crystal  symmetry  case  functional  remark  result  observed
Ti2RhIr intermetallic  P4/mmm  -  r2SCAN meta-GGA  -  first-neighbor distance r(Ti–Ir) 2.69 Å; first-neighbor distance r(Ti–Rh) 2.69 Å  -
ordered Cs0.8Rb0.2Cl  Immm  -  r2SCAN+rVV10  -  hole effective mass along [010] 2.5 m_0; hole effective mass along a 17 m_0; mh* along c 25 m_0  -
Si (elemental silicon)  C2/m  under uniaxial strain of +1% in the [100] direction  SCC-DFTB (tight binding)  -  computed lowest direct band-gap energy E_dir 1.086 eV  unstrained Si (phase not stated): smallest direct gap = 3.4 eV (4 K)
barium gallium fluoride BaGaF6  R-3m  -  r2SCAN meta-GGA  -  Ba-site Vzz 7.25 ×10²¹ V/m²; EFG asymmetry (Ba) 0.00; absolute value of the nuclear quadrupole coupling constant of barium 41.4 MHz; frequency of the uppermost Ba NQR line 20.7 MHz; Ga-site Vzz -1.73 ×10²¹ V/m²; EFG asymmetry (Ga) 0.00  -
C11H7ClFN3O  Cc  -  r2SCAN+rVV10  -  E_hull 317 meV per atom; cohesive energy per atom 5.19 eV atom⁻¹; crystallographic density Dx 1.66 g/cc  -
Ti2W5Fe6 intermetallic  R-3m  double counting: fixed, bands: r2scan, kelvin: 600  r2SCAN+DMFT at 600 K with a fixed double counting  -  magnetic-ion contribution to the states at the poorer edge of the DMFT gap (0 if there is no gap or a wide band sets it) 0.00 %  -
antiperovskite Ba3SnO  -  conduction-band electrons  HSE06 with spin–orbit coupling  -  Seebeck coefficient at 900 K and a carrier concentration of 1e+18 cm⁻³ 26 μV K⁻¹; Seebeck coefficient at 900 K and a carrier concentration of 1e+19 cm⁻³ 11 μV K⁻¹; Seebeck coefficient at 900 K and a carrier concentration of 1e+20 cm⁻³ -91 μV K⁻¹; Seebeck coefficient at 900 K and a carrier concentration of 1e+21 cm⁻³ -94 μV K⁻¹  -
LiAg(NO3)2  C2/c  -  r2SCAN meta-GGA  -  N-site Vzz -0.93 ×10²¹ V/m²; EFG asymmetry (N) 0.16; absolute value of the nuclear quadrupole coupling constant of nitrogen 0.462 MHz; frequency of the uppermost N NQR line 0.365 MHz  -
barium lanthanum scandium oxide BaLa2Sc2O7  P4_2/mnm  -  HSE06 hybrid DFT  -  computed bandgap energy 5.3 eV  -
YInSc2Al2N6  Cm  +1.5% [001]/[010] shear strain  HSE06 hybrid DFT  -  computed bandgap energy 2.2 eV  -
barium strontium tungsten oxide Ba2SrWO6  C2/m  missing O atom (V_O), 8j site at (0.04, 0.27, 0.32)  r2SCAN with HSE06 band edges  further charges may be stable  emission bandwidth at 300 K for hole capture by a center of charge +1 0.66 eV  -
WO3  P-421m  Sb on W's site  r2SCAN with HSE06 band edges  The perfect crystal gains by a distortion that a defect or a carrier set off in another calculation, so it is probably unstable at 0 K, and these numbers are for the undistorted form  luminescence band width at 300 K for capture of an electron by the defect with charge 0 0.65 eV  -
molybdenum phosphide Mo5P6  P-6m2  -  r2SCAN meta-GGA  -  computed bandgap energy 0.0 eV  -
marcasite iron disulphide  -  -  r2SCAN meta-GGA  -  average QTAIM charge of Fe 0.80 e; average QTAIM charge of S -0.40 e  -
gold indium antimonide Au3In2Sb  Cmcm  -  r2SCAN meta-GGA  -  ε′(633 nm) -22; imaginary permittivity ε″ at 633 nm 21  -
Cu2C3S3  P-1  -  r2SCAN meta-GGA  without LO-TO splitting  highest phonon wavenumber at q = 0 (without LO–TO splitting) 1499 cm-1  -
YSc2Ag6 intermetallic  C2/m  -  r2SCAN meta-GGA  -  density of states at the Fermi level 0.45 per eV per atom  -
BaOs2P2  I4/mmm  -  r2SCAN meta-GGA  -  rigidity modulus 52.5 GPa; E-modulus 135 GPa; Poisson's ratio ν 0.29; crystallographic density Dx 9.55 g/cc; hydrostatic bulk modulus 95.5 GPa; universal elastic anisotropy index 1.8  -
strontium nickel silicide SrNi2Si  R-3m  -  r2SCAN meta-GGA  -  first-neighbor distance r(Ni–Si) 2.34 Å; first-neighbor distance r(Sr–Ni) 2.97 Å  -
Ga2SSe2  Cm  -  r2SCAN meta-GGA  -  hole conductivity effective mass (directional harmonic mean) 0.818 m_0  -
Mo3Rh3Pd2  Immm  -  r2SCAN meta-GGA  -  ρλ figure of merit along the worst transport axis 16.3 ×10⁻¹⁶ Ω m²  -
thallium copper gold chloride Tl2CuAuCl6  I4/mmm  -  r2SCAN+rVV10  -  formation energy -0.9 eV atom⁻¹  -
Hf(BH4)4  P-43m  -  r2SCAN+rVV10  -  mean Bader atomic volume of hafnium 11.0 Å3; mean Bader atomic volume of boron 4.0 Å3; mean Bader atomic volume of hydrogen 10.1 Å3  -
Ta4MoC4  I4/m  -  r2SCAN meta-GGA  -  rigidity modulus 195 GPa; E-modulus 479 GPa; Poisson's ratio ν 0.23; crystallographic density Dx 13.5 g/cc; hydrostatic bulk modulus 292 GPa; universal elastic anisotropy index 0.26  -